| crystal | symmetry | method | D(EF) [per eV per atom] |
|---|---|---|---|
| ScHfIrPd | F-43m | DFT (r2SCAN) | 0.56 |